r²SCAN predicts that the 189Os Mössbauer spectrum of double perovskite Ca2InO6Os has an isomer shift against a source of ¹⁸⁹Ir (Os) of -0.03 mm/s. r²SCAN gives the 189Os Mössbauer spectrum of CdO6OsPb2 in P21/c an isomer shift against a source of ¹⁸⁹Ir (Os) of -0.62 mm/s. r²SCAN gives the 189Os Mössbauer spectrum of H7Na3Os in P42/mnm an isomer shift against a source of ¹⁸⁹Ir (Os) of 0.02 mm/s. r²SCAN gives the 189Os Mössbauer spectrum of Ra3OsO6 in I4/m an isomer shift against a source of ¹⁸⁹Ir (Os) of -1.03 mm/s. r2SCAN+rVV10 gives the 189Os Mössbauer spectrum of MnO8Os2 in P-1 an isomer shift against a source of ¹⁸⁹Ir (Os) of -1.86 mm/s.